Calculations on a randomly substituted solid solution of CaV<sub>0.25</sub>Sc<sub>1.75</sub>O<sub>4</sub> (space group P2<sub>1</sub>/c) with r²SCAN+U yield a mixing energy of 5.9 meV/atom, an interaction parameter of 0.190 eV per shared site, a density of 4.00 g/cm³ and a volume above Vegard's law of 0.1 %.
With r2SCAN, we obtain for a randomly substituted solid solution of V<sub>3</sub>Ge<sub>0.5</sub>As<sub>0.5</sub> (space group Pm-3n) a mixing energy of -2.8 meV/atom, an interaction parameter of -0.044 eV per shared site, a net spin moment of 0.00 μB/atom, a density of 7.15 g/cm³ and a volume above Vegard's law of 0.1 %.
With r²SCAN+rVV10, we obtain for a randomly substituted solid solution of Pb<sub>0.491</sub>Mg<sub>0.509</sub>S (space group Fm-3m) a mixing energy of 86.0 meV/atom, an interaction parameter of 0.688 eV per shared site, a density of 5.50 g/cm³ and a volume above Vegard's law of 2.8 %.
With r2SCAN, we obtain for a randomly substituted solid solution of Y<sub>0.733</sub>Ba<sub>0.267</sub>Si (space group Cmcm) a mixing energy of 130.8 meV/atom, an interaction parameter of 1.338 eV per shared site, a density of 4.49 g/cm³ and a volume above Vegard's law of -0.6 %.
Calculations on a randomly substituted solid solution of Pb<sub>0.875</sub>Cr<sub>0.125</sub>S (space group Fm-3m) with r²SCAN+rVV10 yield a mixing energy of 54.5 meV/atom, an interaction parameter of 0.996 eV per shared site, a density of 7.25 g/cm³ and a volume above Vegard's law of 1.7 %.
Calculations on a randomly substituted solid solution of LaCu<sub>0.875</sub>Ga<sub>0.125</sub>O<sub>3</sub> (space group R-3c) with r2SCAN yield a mixing energy of 6.8 meV/atom, an interaction parameter of 0.310 eV per shared site, a net spin moment of 0.00 μB/atom, a density of 7.23 g/cm³ and a volume above Vegard's law of 0.1 %.
With r²SCAN+U, we obtain for a randomly substituted solid solution of V<sub>0.9</sub>Ti<sub>0.1</sub>O<sub>2</sub> (space group Pnma) a mixing energy of -19.0 meV/atom, an interaction parameter of -0.634 eV per shared site, a net spin moment of 0.30 μB/atom, a density of 4.23 g/cm³ and a volume above Vegard's law of 0.5 %.
With r2SCAN, we obtain for a randomly substituted solid solution of ScNb<sub>0.9</sub>Ta<sub>0.1</sub>O<sub>4</sub> (space group P2/c) a mixing energy of 0.0 meV/atom, an interaction parameter of -0.001 eV per shared site, a density of 5.01 g/cm³ and a volume above Vegard's law of 0.0 %.
Calculations on a randomly substituted solid solution of Sn<sub>0.952</sub>Nb<sub>0.048</sub>Se<sub>2</sub> (space group P-3m1) with r²SCAN+rVV10 yield a mixing energy of 11.2 meV/atom, an interaction parameter of 0.741 eV per shared site, a net spin moment of 0.02 μB/atom, a density of 5.80 g/cm³ and a volume above Vegard's law of 0.7 %.
With r²SCAN+rVV10, we obtain for a randomly substituted solid solution of MoS<sub>1.257</sub>Se<sub>0.743</sub> (space group R3m) a mixing energy of 2.2 meV/atom, an interaction parameter of 0.014 eV per shared site, a density of 5.65 g/cm³ and a volume above Vegard's law of 0.6 %.
Calculations on a randomly substituted solid solution of Zn<sub>0.25</sub>Cu<sub>0.75</sub>WO<sub>4</sub> (space group P2/c) with r2SCAN (remark: The cell didn't keep the structure that is given, since the atoms of one kind of site moved 0.11 Å together and it was strained by 6%, so its values are those of a distorted form) yield a mixing energy of 4.1 meV/atom, an interaction parameter of 0.131 eV per shared site and a density of 7.80 g/cm³.
With r²SCAN+rVV10, we obtain for a randomly substituted solid solution of CdSe<sub>0.886</sub>S<sub>0.114</sub> (space group F-43m) a mixing energy of 1.5 meV/atom, an interaction parameter of 0.029 eV per shared site, a density of 5.52 g/cm³ and a volume above Vegard's law of 0.0 %.
Calculations on a randomly substituted solid solution of AgAlS<sub>1.25</sub>Se<sub>0.75</sub> (space group I-42d) with r2SCAN yield a mixing energy of 5.2 meV/atom, an interaction parameter of 0.044 eV per shared site, a density of 4.34 g/cm³ and a volume above Vegard's law of -0.2 %.
Calculations on a randomly substituted solid solution of Sr<sub>0.619</sub>Ba<sub>0.381</sub>TiO<sub>3</sub> (space group Pm-3m) with r2SCAN (remark: The cell didn't keep the structure that is given, since the atoms of one kind of site moved 0.09 Å together, so its values are those of a distorted form) yield a mixing energy of 1.4 meV/atom, an interaction parameter of 0.030 eV per shared site, a density of 5.44 g/cm³ and a volume above Vegard's law of 0.9 %.
Calculations on a randomly substituted solid solution of SnTe<sub>0.233</sub>Sb<sub>0.767</sub> (space group Fm-3m) with r²SCAN+rVV10 (remark: The cell didn't keep the structure that is given, since the atoms of one kind of site moved 0.16 Å together and it was strained by 5%, so its values are those of a distorted form) yield a mixing energy of 14.6 meV/atom, an interaction parameter of 0.163 eV per shared site, a density of 6.73 g/cm³ and a volume above Vegard's law of 2.7 %.
Calculations on a randomly substituted solid solution of Ni<sub>0.492</sub>Al<sub>0.508</sub> (space group Fm-3m) with r2SCAN yield a mixing energy of -378.1 meV/atom, an interaction parameter of -1.513 eV per shared site, a net spin moment of 0.00 μB/atom, a density of 5.76 g/cm³ and a volume above Vegard's law of -6.0 %.
Calculations on a randomly substituted solid solution of YMo<sub>0.5</sub>Mn<sub>0.5</sub>B<sub>4</sub> (space group Pbam) with r2SCAN yield a mixing energy of 19.9 meV/atom, an interaction parameter of 0.477 eV per shared site, a density of 5.65 g/cm³ and a volume above Vegard's law of 0.3 %.
Calculations on a randomly substituted solid solution of Zn<sub>0.75</sub>Mg<sub>0.25</sub>O (space group P6<sub>3</sub>mc) with r2SCAN yield a mixing energy of -3.0 meV/atom, an interaction parameter of -0.032 eV per shared site, a density of 5.00 g/cm³ and a volume above Vegard's law of 0.0 %.
Calculations on a random alloy of Cu1.5Ag1.5PSe4 (space group Pmn21) with r2SCAN yield a mixing energy of 16.9 meV/atom, an interaction parameter of 0.180 eV per shared site, a density of 5.57 g/cm³ and a volume above Vegard's law of 0.8 %.
With r2SCAN, we obtain for a randomly substituted solid solution of Cu<sub>2</sub>Cd<sub>0.333</sub>Zn<sub>0.667</sub>GeSe<sub>4</sub> (space group I-42m) a mixing energy of 1.6 meV/atom, an interaction parameter of 0.056 eV per shared site, a density of 5.58 g/cm³ and a volume above Vegard's law of 0.0 %.
With r2SCAN, we obtain for a random alloy of Nb2.25V0.75B2 (space group P4/mbm) a mixing energy of 55.2 meV/atom, an interaction parameter of 0.490 eV per shared site, a density of 7.43 g/cm³ and a volume above Vegard's law of 0.9 %.
Calculations on a random alloy of Sr2V0.467Ir0.533O4 (space group I4/mmm) with r²SCAN+U (remark: One of its two starts of the spins gave no result, and may have been far lower, so its energies are only upper limits) yield a mixing energy of -18.8 meV/atom, an interaction parameter of -0.530 eV per shared site, a net spin moment of 0.03 μB/atom, a density of 6.44 g/cm³ and a volume above Vegard's law of -1.0 %.
Calculations on a randomly substituted solid solution of Mn<sub>3</sub>Ag<sub>0.5</sub>Cu<sub>0.5</sub>N (space group Pm-3m) with r2SCAN yield a mixing energy of 1.6 meV/atom, an interaction parameter of 0.031 eV per shared site, a net spin moment of 2.16 μB/atom, a density of 6.96 g/cm³ and a volume above Vegard's law of 0.1 %.
With r2SCAN, we obtain for a randomly substituted solid solution of In<sub>5.333</sub>Sc<sub>0.667</sub>WO<sub>12</sub> (space group R-3) a mixing energy of 6.0 meV/atom, an interaction parameter of 0.193 eV per shared site, a density of 7.28 g/cm³ and a volume above Vegard's law of 0.1 %.